Computed values

Formula	Space group	Case	Theory	Remark	Result
Ti3Pt4Sb4	I-42m	holes	HSE06 + SOC	-	Seebeck coefficient S at T = 900 K and doping concentration 1e+18 cm⁻³ 763 μV/K; Seebeck coefficient S at T = 900 K and doping concentration 1e+19 cm⁻³ 577 μV/K; Seebeck coefficient S at T = 900 K and doping concentration 1e+20 cm⁻³ 380 μV/K; Seebeck coefficient S at T = 900 K and doping concentration 1e+21 cm⁻³ 189 μV/K
carlfriesite (CaO<sub>8</sub>Te<sub>3</sub>)	-	holes	HSE06 + SOC	-	Seebeck coefficient S at T = 900 K and doping concentration 1e+18 cm⁻³ 756 μV/K; Seebeck coefficient S at T = 900 K and doping concentration 1e+19 cm⁻³ 557 μV/K; Seebeck coefficient S at T = 900 K and doping concentration 1e+20 cm⁻³ 358 μV/K; Seebeck coefficient S at T = 900 K and doping concentration 1e+21 cm⁻³ 156 μV/K
GaPd	#198	electrons	r2SCAN + SOC	The undoped crystal's own electrons and holes change the coefficient by 10 μV/K or more up to 10²¹ per cm³ at 300 K, up to 10²¹ at 600 K and up to 10²¹ at 900 K, and the second set's often at heavier doping and lower temperature too. Those values, of which some even have their sign reversed, hang on the overlap, and on giving electrons and holes the same relaxation time. HSE06 gives these bands no gap	Seebeck coefficient S at T = 900 K and doping concentration 1e+18 cm⁻³ 20 μV/K; Seebeck coefficient S at T = 900 K and doping concentration 1e+19 cm⁻³ 20 μV/K; Seebeck coefficient S at T = 900 K and doping concentration 1e+20 cm⁻³ 20 μV/K; Seebeck coefficient S at T = 900 K and doping concentration 1e+21 cm⁻³ 18 μV/K
ZrSnTe	P4/nmm	electrons	HSE06 + SOC	-	Seebeck coefficient S at T = 900 K and doping concentration 1e+18 cm⁻³ 23 μV/K; Seebeck coefficient S at T = 900 K and doping concentration 1e+19 cm⁻³ 22 μV/K; Seebeck coefficient S at T = 900 K and doping concentration 1e+20 cm⁻³ 16 μV/K
antiperovskite Cu<sub>3</sub>NPd	-	electrons	r2SCAN + SOC	The undoped crystal's own electrons and holes change the coefficient by 10 μV/K or more up to 10²⁰ per cm³ at 300 K, up to 10²¹ at 600 K and up to 10²¹ at 900 K, and the second set's often at heavier doping and lower temperature too. Those values, of which some even have their sign reversed, hang on the overlap, and on giving electrons and holes the same relaxation time. r2SCAN can close a real gap. HSE06 gives these bands no gap	Seebeck coefficient S at T = 900 K and doping concentration 1e+18 cm⁻³ -20 μV/K; Seebeck coefficient S at T = 900 K and doping concentration 1e+19 cm⁻³ -22 μV/K; Seebeck coefficient S at T = 900 K and doping concentration 1e+20 cm⁻³ -32 μV/K; Seebeck coefficient S at T = 900 K and doping concentration 1e+21 cm⁻³ -93 μV/K
Li2O2	C2/m	holes	r2SCAN + SOC	-	Seebeck coefficient S at T = 900 K and doping concentration 1e+18 cm⁻³ 856 μV/K; Seebeck coefficient S at T = 900 K and doping concentration 1e+19 cm⁻³ 658 μV/K; Seebeck coefficient S at T = 900 K and doping concentration 1e+20 cm⁻³ 460 μV/K; Seebeck coefficient S at T = 900 K and doping concentration 1e+21 cm⁻³ 270 μV/K
AgAs<sub>2</sub>In<sub>3</sub>S<sub>2</sub>	#115	holes	r2SCAN + SOC	The undoped crystal's own electrons and holes change the coefficient by 10 μV/K or more up to 10¹⁸ per cm³ at 300 K, up to 10¹⁹ at 600 K and up to 10²⁰ at 900 K, and the second set's often at heavier doping and lower temperature too. Those values, of which some even have their sign reversed, hang on the gap, and on giving electrons and holes the same relaxation time. r2SCAN usually makes a gap too narrow	Seebeck coefficient S at T = 900 K and doping concentration 1e+18 cm⁻³ -102 μV/K; Seebeck coefficient S at T = 900 K and doping concentration 1e+20 cm⁻³ 280 μV/K; Seebeck coefficient S at T = 900 K and doping concentration 1e+21 cm⁻³ 138 μV/K
HfO<sub>3</sub>Sr	#74	electrons	HSE06 + SOC	-	Seebeck coefficient S at T = 900 K and doping concentration 1e+18 cm⁻³ -610 μV/K; Seebeck coefficient S at T = 900 K and doping concentration 1e+19 cm⁻³ -413 μV/K; Seebeck coefficient S at T = 900 K and doping concentration 1e+20 cm⁻³ -228 μV/K; Seebeck coefficient S at T = 900 K and doping concentration 1e+21 cm⁻³ -112 μV/K
corundum-type Mg<sub>4</sub>Nb<sub>2</sub>O<sub>9</sub>	-	electrons	r2SCAN + SOC	-	Seebeck coefficient S at T = 900 K and doping concentration 1e+18 cm⁻³ -731 μV/K; Seebeck coefficient S at T = 900 K and doping concentration 1e+19 cm⁻³ -533 μV/K; Seebeck coefficient S at T = 900 K and doping concentration 1e+20 cm⁻³ -337 μV/K
chalcopyrite As<sub>2</sub>MgSi	#122	holes	r2SCAN + SOC	-	Seebeck coefficient S at T = 900 K and doping concentration 1e+18 cm⁻³ 685 μV/K; Seebeck coefficient S at T = 900 K and doping concentration 1e+19 cm⁻³ 489 μV/K; Seebeck coefficient S at T = 900 K and doping concentration 1e+20 cm⁻³ 304 μV/K; Seebeck coefficient S at T = 900 K and doping concentration 1e+21 cm⁻³ 151 μV/K
BaSr4Te5	I4/mmm	electrons	r2SCAN + SOC	-	Seebeck coefficient S at T = 900 K and doping concentration 1e+18 cm⁻³ -606 μV/K; Seebeck coefficient S at T = 900 K and doping concentration 1e+19 cm⁻³ -408 μV/K; Seebeck coefficient S at T = 900 K and doping concentration 1e+20 cm⁻³ -219 μV/K; Seebeck coefficient S at T = 900 K and doping concentration 1e+21 cm⁻³ -72 μV/K
Sr3Zn2P4	C2/m	electrons	r2SCAN + SOC	The undoped crystal's own electrons and holes change the coefficient by 10 μV/K or more up to 10²⁰ per cm³ at 300 K, up to 10²⁰ at 600 K and up to 10²⁰ at 900 K, and the second set's often at heavier doping and lower temperature too. Those values hang on the overlap, and on giving electrons and holes the same relaxation time. r2SCAN can close a real gap. HSE06 gives these bands a gap of 0.26 eV	Seebeck coefficient S at T = 900 K and doping concentration 1e+18 cm⁻³ -6 μV/K; Seebeck coefficient S at T = 900 K and doping concentration 1e+19 cm⁻³ -10 μV/K; Seebeck coefficient S at T = 900 K and doping concentration 1e+20 cm⁻³ -39 μV/K; Seebeck coefficient S at T = 900 K and doping concentration 1e+21 cm⁻³ -48 μV/K
F<sub>2</sub>O<sub>3</sub>Sr<sub>2</sub>Ti	#129	holes	r2SCAN + SOC	-	Seebeck coefficient S at T = 900 K and doping concentration 1e+18 cm⁻³ 690 μV/K; Seebeck coefficient S at T = 900 K and doping concentration 1e+19 cm⁻³ 491 μV/K; Seebeck coefficient S at T = 900 K and doping concentration 1e+20 cm⁻³ 293 μV/K; Seebeck coefficient S at T = 900 K and doping concentration 1e+21 cm⁻³ 102 μV/K
Hf<sub>7</sub>O<sub>16</sub>Sr<sub>2</sub>	#148	electrons	HSE06 + SOC	-	Seebeck coefficient S at T = 900 K and doping concentration 1e+18 cm⁻³ -791 μV/K; Seebeck coefficient S at T = 900 K and doping concentration 1e+19 cm⁻³ -593 μV/K; Seebeck coefficient S at T = 900 K and doping concentration 1e+20 cm⁻³ -394 μV/K; Seebeck coefficient S at T = 900 K and doping concentration 1e+21 cm⁻³ -198 μV/K
F<sub>7</sub>PSn	#1	holes	r2SCAN + SOC	The holes are so heavy that they may hop rather than move in bands, which the calculation assumes	Seebeck coefficient S at T = 900 K and doping concentration 1e+18 cm⁻³ 804 μV/K; Seebeck coefficient S at T = 900 K and doping concentration 1e+19 cm⁻³ 605 μV/K; Seebeck coefficient S at T = 900 K and doping concentration 1e+20 cm⁻³ 407 μV/K; Seebeck coefficient S at T = 900 K and doping concentration 1e+21 cm⁻³ 210 μV/K
Ge<sub>4</sub>Se<sub>3</sub>Te	#160	holes	r2SCAN + SOC	The undoped crystal's own electrons and holes change the coefficient by 10 μV/K or more up to 10¹⁸ per cm³ at 300 K, up to 10¹⁹ at 600 K and up to 10²⁰ at 900 K, and the second set's often at heavier doping and lower temperature too. Those values hang on the gap, and on giving electrons and holes the same relaxation time. r2SCAN usually makes a gap too narrow. HSE06 gives these bands a gap of 0.21 eV	Seebeck coefficient S at T = 900 K and doping concentration 1e+18 cm⁻³ 2 μV/K; Seebeck coefficient S at T = 900 K and doping concentration 1e+19 cm⁻³ 46 μV/K; Seebeck coefficient S at T = 900 K and doping concentration 1e+20 cm⁻³ 207 μV/K; Seebeck coefficient S at T = 900 K and doping concentration 1e+21 cm⁻³ 94 μV/K
H<sub>2</sub>O<sub>8</sub>S<sub>2</sub>Zn	#14	holes	r2SCAN + SOC	-	Seebeck coefficient S at T = 900 K and doping concentration 1e+18 cm⁻³ 804 μV/K; Seebeck coefficient S at T = 900 K and doping concentration 1e+19 cm⁻³ 606 μV/K; Seebeck coefficient S at T = 900 K and doping concentration 1e+20 cm⁻³ 408 μV/K; Seebeck coefficient S at T = 900 K and doping concentration 1e+21 cm⁻³ 216 μV/K
B<sub>2</sub>K<sub>3</sub>Nb<sub>3</sub>O<sub>12</sub>	#157	holes	HSE06 + SOC	-	Seebeck coefficient S at T = 900 K and doping concentration 1e+18 cm⁻³ 902 μV/K; Seebeck coefficient S at T = 900 K and doping concentration 1e+19 cm⁻³ 704 μV/K; Seebeck coefficient S at T = 900 K and doping concentration 1e+20 cm⁻³ 505 μV/K; Seebeck coefficient S at T = 900 K and doping concentration 1e+21 cm⁻³ 309 μV/K
Cu<sub>2</sub>HgS<sub>3</sub>SnTe	#8	electrons	r2SCAN + SOC	The undoped crystal's own electrons and holes change the coefficient by 10 μV/K or more up to 10¹⁸ per cm³ at 300 K, up to 10¹⁹ at 600 K and up to 10²⁰ at 900 K, and the second set's often at heavier doping and lower temperature too. Those values hang on the gap, and on giving electrons and holes the same relaxation time. r2SCAN usually makes a gap too narrow. HSE06 gives these bands a gap of 0.51 eV	Seebeck coefficient S at T = 900 K and doping concentration 1e+18 cm⁻³ -68 μV/K; Seebeck coefficient S at T = 900 K and doping concentration 1e+19 cm⁻³ -82 μV/K; Seebeck coefficient S at T = 900 K and doping concentration 1e+20 cm⁻³ -116 μV/K
kyanite (Al2SiO5)	P-1	electrons	r2SCAN + SOC	-	Seebeck coefficient S at T = 900 K and doping concentration 1e+18 cm⁻³ -525 μV/K; Seebeck coefficient S at T = 900 K and doping concentration 1e+19 cm⁻³ -328 μV/K; Seebeck coefficient S at T = 900 K and doping concentration 1e+20 cm⁻³ -148 μV/K
Mg2SnO4	P4122	electrons	HSE06 + SOC	-	Seebeck coefficient S at T = 900 K and doping concentration 1e+18 cm⁻³ -500 μV/K; Seebeck coefficient S at T = 900 K and doping concentration 1e+19 cm⁻³ -305 μV/K; Seebeck coefficient S at T = 900 K and doping concentration 1e+20 cm⁻³ -130 μV/K
S<sub>3</sub>Ti	#11	holes	HSE06 + SOC	-	Seebeck coefficient S at T = 900 K and doping concentration 1e+18 cm⁻³ 610 μV/K; Seebeck coefficient S at T = 900 K and doping concentration 1e+19 cm⁻³ 455 μV/K; Seebeck coefficient S at T = 900 K and doping concentration 1e+20 cm⁻³ 262 μV/K; Seebeck coefficient S at T = 900 K and doping concentration 1e+21 cm⁻³ 117 μV/K
AgBiP<sub>2</sub>S<sub>6</sub>	#2	electrons	r2SCAN + SOC	The undoped crystal's own electrons and holes change the coefficient by 10 μV/K or more up to 10¹⁸ per cm³ at 900 K, and the second set's often at heavier doping and lower temperature too. Those values hang on the gap, and on giving electrons and holes the same relaxation time. r2SCAN usually makes a gap too narrow. HSE06 gives these bands a gap of 1.56 eV	Seebeck coefficient S at T = 900 K and doping concentration 1e+18 cm⁻³ -542 μV/K; Seebeck coefficient S at T = 900 K and doping concentration 1e+19 cm⁻³ -398 μV/K; Seebeck coefficient S at T = 900 K and doping concentration 1e+20 cm⁻³ -211 μV/K; Seebeck coefficient S at T = 900 K and doping concentration 1e+21 cm⁻³ -58 μV/K
Br<sub>2</sub>H<sub>12</sub>Sr<sub>7</sub>	#174	electrons	r2SCAN + SOC	-	Seebeck coefficient S at T = 900 K and doping concentration 1e+18 cm⁻³ -808 μV/K; Seebeck coefficient S at T = 900 K and doping concentration 1e+19 cm⁻³ -610 μV/K; Seebeck coefficient S at T = 900 K and doping concentration 1e+20 cm⁻³ -412 μV/K; Seebeck coefficient S at T = 900 K and doping concentration 1e+21 cm⁻³ -216 μV/K